First-principles data

We ran r²SCAN on Au8CaNa3Cs4 (Pm, no. 6) and found that its cell volume is 520.5 Å³ and its number of atoms in the cell is 16.